Formula; Space group; Case; Theory; Remark; Result
non-crystalline zirconium silicon yttrium oxide (Zr0.43Si0.29Y0.28O1.86); -; -; r2SCAN+rVV10; "a learned potential made the glass; this method failed its lab check; its conductivities tend to be low"; "Allen–Feldman thermal conductivity κ_AF at T = 100 K 0.437 W/mK; Allen–Feldman thermal conductivity κ_AF at T = 150 K 0.602 W/mK; Allen–Feldman thermal conductivity κ_AF at T = 200 K 0.716 W/mK; Allen–Feldman thermal conductivity κ_AF at T = 250 K 0.795 W/mK; Allen–Feldman thermal conductivity κ_AF at T = 400 K 0.921 W/mK; Allen–Feldman thermal conductivity κ_AF at T = 500 K 0.960 W/mK"
orthorhombic Ti5CrMn6; Immm, no. 71; uniaxial [010] strain of -3%; DFT-PBEsol; -; "density of states N(E) averaged over approximately E_F ± 0.4 eV 0.915 states/eV per atom; E_strain 12.86 meV/atom; uniaxial stress σ (positive in tension) -10.99 GPa"